| Crystal | Symmetry | Case | Method | Remark | Result | experimental value |
|---|---|---|---|---|---|---|
| MoRh2Ir | Amm2 | 193Ir Mössbauer spectrum | DFT-r2SCAN | - | Ir Mössbauer shift δ (w.r.t. Ir metal) 0.90 mm/s | - |
| V3Mo2Ru | #123 | - | DFT-r2SCAN | - | PDOS(EF) of vanadium 3d orbitals per eV per atom of V 0.56; PDOS(EF) of molybdenum 4d orbitals per eV per atom of Mo 0.62; PDOS(EF) of ruthenium 4d orbitals per eV per atom of Ru 0.46 | - |
| Be2SiC2 (102) surface | #137 | - | DFT-r2SCAN | - | surface ionization energy 3.75 eV | - |
| Na4LiVCl8 | #65 | - | r2SCAN+U | - | valence-band effective DOS at room temperature 6.1e+20 cm^-3; VB1–VB2 splitting in the spin channel of the VBM 0.00 eV; depth of the opposite-spin valence-band top below the VBM 0.82 eV | - |
| wurtz-stannite Ag2CdGeS4 | - | Ge 3d level, reference: germanium, in space group 227 | DFT-r2SCAN | - | core-level-to-VBM binding energy difference 30.14 eV; core-electron binding energy shift (ΔCEBE) 0.78 eV; initial-state contribution to the binding energy shift 0.45 eV; final-state contribution to the core-level shift 0.33 eV | - |
| Ag2HgSeBr2 | #36 | - | r2SCAN+rVV10 | - | magnitude of the Br quadrupole coupling constant 42.2 MHz; highest pure quadrupole resonance frequency of bromine 23.5 MHz | - |
| monoclinic HfO2 | P21/c | N on O's site next to Sr on Hf's site | PBE0 | the host may rearrange around N_O(+3); the host may rearrange around Sr_Hf(0) | pairing energy (energy cost of separating the pair) for N_O^{•••} + Sr_Hf^{×} -> (N_O–Sr_Hf)^{•••} 2.84 eV | - |
| V4O7 | P-1 | (001) surface, ending in O over V | DFT-r2SCAN | - | γ_surf 1.30 J m⁻² | - |
| Sr2PdPt4Ge3 | #115 | - | DFT-r2SCAN | - | ΔHf -0.78 eV per atom | - |
| SrPtGa2 | #63 | - | DFT-r2SCAN | - | plasma energy ħω_p 4.54 eV; root-mean-square Fermi velocity 6.04 ×10⁵ m/s; ρλ 14.8 ×10⁻¹⁶ Ω m²; ħω_p,min 3.02 eV; max. plasma freq. 5.15 eV; ρλ along the most favorable axis 11.3 ×10⁻¹⁶ Ω m² | - |
| AgNb3O8 | #72 | - | GW (G₀W₀@r2SCAN) | - | Z factor at the valence band edge 0.74; quasiparticle residue at the bottom of the conduction band 0.78 | - |
| Cs2AgAuCl6 | #225 | - | r2SCAN+rVV10 | - | plasma energy ħω_p 2.88 eV; root-mean-square Fermi velocity 6.02 ×10⁵ m/s; ρλ 37.7 ×10⁻¹⁶ Ω m² | - |
| Mn5Si3-type Zr5Si3 | #193 | - | DFT-r2SCAN | - | ΔHf -0.86 eV per atom | formation enthalpy = -613 kJ/mol, or -0.794 eV/atom |
| La2Ir4GeSb3 | #115 | - | DFT-r2SCAN | - | average interband dielectric loss factor ε″ over the 800–2500 nm band 23 | - |
| PdAl2F8 | #12 | - | vdW-DF3-opt1 | doubtful: it includes the strain energy of another functional's geometry | ΔHf -2.64 eV per atom | - |
| Cs2Y2ZrS6 | #12 | - | r2SCAN+rVV10 | - | main component Vzz of the EFG tensor at Cs -14.1 ×10²¹ V/m²; ηQ(Cs) 0.07; magnitude of the Cs quadrupole coupling constant 1.17 MHz; highest pure quadrupole resonance frequency of cesium 0.250 MHz; main component Vzz of the EFG tensor at Y 2.04 ×10²¹ V/m²; ηQ(Y) 0.11 | - |
| C14H15N3O5S2 | #1 | - | r2SCAN+rVV10 | - | electron effective mass 11.00 mₑ | - |
| B3AsO6 | #5 | - | DFT-r2SCAN | - | pressure coefficient of the highest-frequency mode 4.5 cm-1/GPa; Grüneisen parameter of the highest-frequency mode 0.12; smallest Gruneisen parameter of phonon modes at 50 cm-1 and above -0.61; bulk modulus 41 GPa | - |
| Ga2GeSe4 | #66 | - | DFT-r2SCAN | - | energy above the convex hull 128 meV atom⁻¹; cohesive energy of the solid 3.25 eV per atom; D_calc 5.18 g/cm3 | - |
| ZnInPSe | #160 | - | BLYP | - | volume 27.0 Å³/atom | - |
| rutile SnO2 | #136 | Ni-on-Sn substitution | r2SCAN with HSE06 band edges | - | E_CBM - E(0/2+) 2.62 eV; acceptor ionization energy (-/0) 1.98 eV; E_CBM - E(-/0) 0.86 eV; E(2-/-) - E_VBM 2.47 eV; E_CBM - E(2-/-) 0.37 eV | - |
| Ba2Sr2O3 | Cmm2 | - | DFT-r2SCAN | - | volume 29.0 Å³/atom | - |
| CaBi2SiO6 | #62 | - | DFT-r2SCAN | - | volume 15.0 Å³/atom | - |
| Ti5Ge2N8 | #166 | - | DFT-r2SCAN | - | minimum ħω_p over polarizations 0.20 eV; second-highest principal plasma energy divided by the highest 1; solar absorptance αs (flat surface) 44 %; visible light transmittance of a film 200 nm thick 4 %; plasmonic FOM (−Re ε/Im ε) at 555 nm 0.00; power reflection coefficient at 555 nm 12 % | - |